r2SCAN+D3(BJ) run on C10H12P2O4 (space group P-1) finished: unit cell volume = 292.8 Å³, number of atoms in the cell = 28, volume per atom = 10.46 Å³
SevenNet-l3i5 (machine-learned potential) run on LaTi2Ir3 (space group P4/mmm) finished: unit cell volume = 105.7 Å³, number of atoms in the cell = 6
revPBE+D3(BJ) run on GaB6As5Sb2 (space group R3m) finished: unit-cell volume (hexagonal axes, 42 atoms) = 661.0 Å³
DFT-r2SCAN run on CaMgCu2 (space group Pnma) finished: unit-cell volume (16 atoms) = 307.8 Å³
PBE+D3(BJ) run on Sn3SeS5 (space group R3) finished: conventional cell volume (hexagonal axes, 27 atoms) = 619.9 Å³, volume per atom = 22.96 Å³
DFT (LDA) run on Al2SbP (space group R-3m) finished: conventional cell volume (hexagonal axes) = 227.1 Å³, number of atoms in the cell = 12, volume per atom = 18.93 Å³
PET-MAD-S 1.6 (machine-learned potential) run on Mg6SnS8 (space group Fm-3m) finished: unit cell volume = 1136 Å³, number of formula units Z = 4
HSEsol run on CeMnSi (space group P4/nmm) finished: unit cell volume (6 atoms) = 105.9 Å³, volume per atom = 17.64 Å³
DFT-PBEsol run on LiGaTiGeO6 (space group R3) finished: unit cell volume (hexagonal axes) = 289.8 Å³, number of atoms in the cell = 30, volume per atom = 9.660 Å³
DFT-r2SCAN run on IrPdCuSn (space group F-43m) finished: unit cell volume (16 atoms) = 241.9 Å³, volume per atom = 15.12 Å³
MS1 run on MgHg5SeTe5 (space group P3m1) finished: volume of the conventional unit cell (12 atoms) = 400.2 Å³, volume per atom = 33.35 Å³
DFT-PBE run on Na3AuO (space group Pm-3m) finished: conventional cell volume (5 atoms) = 98.62 Å³
DFT-r2SCAN run on AgAlSeSO8 (space group Cm) finished: cell volume (24 atoms) = 298.9 Å³
r2SCAN+rVV10 run on orthorhombic CrB finished: cell volume V = 65.58 Å³, number of atoms in the cell = 8
DFT-r2SCAN run on Ba2CaWN4 (space group Pmmn) finished: unit cell volume (Z = 2) = 310.9 Å³
DFT-r2SCAN run on magnetoplumbite-type SrAl12O19 finished: cell volume V (Z = 2) = 589.4 Å³
DFT-r2SCAN run on Fe6CoRh5 (space group Immm) finished: unit-cell volume = 314.4 Å³, number of formula units Z = 2
DFT-r2SCAN run on TaCoNiSi3 (space group R3m) finished: unit-cell volume (hexagonal axes, Z = 3) = 249.9 Å³
r2SCAN+D4 run on (SCl3)2(S2O7) (space group C2) finished: volume of the unit cell (Z = 2) = 721.8 Å³
DFT-r2SCAN run on K2NiP2 (space group Cmcm) finished: cell volume V = 488.2 Å³, number of formula units Z = 4
r2SCAN+rVV10 run on In3Te4I (space group Cm) finished: unit cell volume (Z = 2) = 594.2 Å³, volume per atom = 37.14 Å³
DFT-PBE run on Cs2AgLaCl6 (space group Fm-3m) finished: unit-cell volume (40 atoms) = 1364 Å³
r2SCAN+U run on AgNbF6 (space group R-3) finished: unit cell volume (hexagonal axes, Z = 3) = 385.9 Å³, volume per atom = 16.08 Å³
DFT-PBE run on NaSrLuCl6 (space group R3) finished: unit cell volume (hexagonal axes) = 838.9 Å³, number of formula units Z = 3
MACE-MPA-0 (machine-learned potential) run on NaZr2SbTe2 (space group R-3m) finished: volume of the conventional unit cell (hexagonal axes, 18 atoms) = 495.9 Å³
DFT-r2SCAN run on Zr4WMoC2N2 (space group Pmma) finished: unit-cell volume = 267.0 Å³, number of formula units Z = 2
DFT-PBEsol run on TiHfC2 (space group I41/amd) finished: volume of the unit cell (16 atoms) = 177.9 Å³, volume per atom = 11.12 Å³
DFT (LDA) run on TiPtSSe3 (space group P3m1) finished: conventional cell volume (Z = 1) = 117.5 Å³, volume per atom = 19.58 Å³
MACE-MPA-0 (machine-learned potential) run on CaZnSi (space group P63/mmc) finished: unit cell volume = 128.0 Å³, number of formula units Z = 2
r2SCAN+rVV10 run on SrYCuTe3 (space group Cmcm) finished: unit cell volume = 705.1 Å³, number of atoms in the cell = 24
DFT-r2SCAN run on MgIn2Ga (space group P1) finished: cell volume (32 atoms) = 784.3 Å³
r2SCAN+rVV10 run on C18H16Cl4N2O2 (space group P-1) finished: volume of the unit cell = 436.0 Å³, number of atoms in the cell = 42